Simulation summary

Al4 Cu3 O12 Y1 (#206) was studied in r2SCAN, where its unit cell volume equals 1707 Å³ and its number of atoms in the cell equals 160.

B20 cobalt monosilicide was studied in PBE, where its volume of the conventional unit cell equals 86.77 Å³, its number of atoms in the cell equals 8 and its volume per atom equals 10.85 Å³.

Bi1 O2 Rb1 (#15) was studied in HSE06, where its unit cell volume (16 atoms) equals 353.1 Å³.

COSCl2 (P21/c) was studied in r²SCAN+D4, where its conventional cell volume equals 430.8 Å³, its number of atoms in the cell equals 20 and its volume per atom equals 21.54 Å³.